DFT results

* monoclinic Lu2O2(O2) in C2/m, No. 12: DFT-r2SCAN depth of the self-trapped hole's level 1.74 eV, hole self-trapping energy 0.62 eV, depth of the level of a hole self-trapped on O 1.74 eV
* orthorhombic Ba2Nb13AgO18 in Fmm2, No. 42: DFT-r2SCAN density of states within about 0.4 eV of the Fermi level 0.291 states/eV per atom